First-principles data

With DFT (r2SCAN), we obtain for sulvanite-type Cu3NbS4 a cV(298 K) of 0.436 J/(g K).